{"formula": "rhombohedral Y₂Zn₁₅Ga₂", "sg": "R-3m", "xc": "DFT (r2SCAN)", "highest vibration at Γ, without the longitudinal shift [cm⁻¹]": 253, "lowest optical vibration [cm⁻¹]": 69, "frequency of Y in step with its own copies [cm⁻¹]": 138}
{"formula": "amorphous tin zinc indium oxide (Sn₀.₇₉Zn₀.₁₄In₀.₀₇O₁.₈₂₅)", "xc": "DFT (r2SCAN)", "remark": "a learned potential made the glass", "static dielectric constant": 15.409}
{"formula": "hexagonal LiHoGe", "sg": "P-62m", "case": "electron transport", "xc": "hybrid DFT (HSE06)", "highest power factor over relaxation time (300 K) [×10¹⁰ W/(m K² s)]": 3.5, "highest power factor over relaxation time (600 K) [×10¹⁰ W/(m K² s)]": 9.9, "highest power factor over relaxation time (900 K) [×10¹⁰ W/(m K² s)]": 15}
{"formula": "Sr2TmRuO6", "sg": "P21/c", "xc": "a study of an altermagnet's splitting in HSE06 (with r²SCAN's k-mesh correction)", "remark": "from a coarse k-mesh", "mean altermagnetic splitting in HSE06 [eV]": 0.016}
{"formula": "monoclinic ordered TiPtSn₀.₅Ge₀.₅", "sg": "Pm", "xc": "DFT (r2SCAN)", "mean Bader charge (Ti) [e]": 1.56, "mean Bader charge (Pt) [e]": -1.77, "mean Bader charge (Sn) [e]": 0.33, "mean Bader charge (Ge) [e]": 0.08}
{"formula": "tetragonal SrMn₂P₄", "sg": "I4/mmm", "xc": "DFT (r2SCAN)", "mean Bader charge (Sr) [e]": 1.48, "mean Bader charge (Mn) [e]": 0.56, "mean Bader charge (P) [e]": -0.65}
{"formula": "VCoNi14", "sg": "Amm2", "xc": "r²SCAN with spin–orbit coupling", "magnetic anisotropy constant [MJ/m³]": 0.076, "magnetic anisotropy energy [meV per magnetic atom]": 0.0058, "spin magnetisation [T]": 0.63}
{"formula": "monoclinic In₁₂Sb₃AsO₂₈", "sg": "C2/m", "xc": "hybrid DFT (HSE06)", "volume [Å³ per atom]": 11.9}
{"formula": "Mg2SrUO6", "sg": "R-3", "xc": "DD-r²SCANH", "calculated smallest direct gap [eV]": 5.316}
{"formula": "TiSi₂ (010) [Cmcm] deposited on CaAgAs (10-10)", "xc": "r²SCAN+rVV10", "remark": "this method failed a lab check: work of separation", "work of separation [J/m²]": 2.15}
{"formula": "cubic ordered Sr₀.₈₇₅Ca₀.₁₂₅", "sg": "Fm-3m", "xc": "DFT (r2SCAN)", "mean interband ε2 from 800 to 2500 nm": 24}
{"formula": "tetragonal Rb₂PBr₅", "sg": "I4mm", "xc": "DFT (PBEsol)", "energy of formation [eV per atom]": -1.19}
{"formula": "BaGeO3", "sg": "R-3", "case": "-0.5% biaxial strain in the (11-20) plane", "expt.": "unstrained BaGeO3 (hexagonal): refractive index 1.678 (at 589 nm, least principal value)", "xc": "r²SCAN+D3(BJ)", "mean electronic relative permittivity": 3.856, "long-wavelength refractive index (mean over directions)": 1.964}
{"formula": "ScAl3N4", "sg": "Cm", "case": "neutral N vacancy, site 2a at 0.56 0 0.25, N-rich", "xc": "DFT (r2SCAN)", "unrelaxed formation energy [eV]": 4.90, "change of net moment [μB]": 1}
{"formula": "tetragonal CaCu₂O₂", "sg": "I4₁/amd", "xc": "DFT (PBEsol)", "static permittivity": 22.8}
{"formula": "monoclinic Pu₂ONBr", "sg": "C2/m", "xc": "DFT (r2SCAN)", "calculated least direct gap [eV]": 0.21, "calculated band gap with spin-orbit coupling [eV]": 0.00}